PtAgZn6 (P-6m2) by r2SCAN => per-atom electron population of the occupied Pt(5d) states 9.4, centroid of the occupied Pt 5d PDOS (EF = 0) -3.62 eV, per-atom electron population of the occupied Ag(4d) states 9.8, centroid of the occupied Ag 4d PDOS (EF = 0) -5.76 eV, per-atom electron population of the occupied Zn(3d) states 10, centroid of the occupied Zn 3d PDOS (EF = 0) -7.86 eV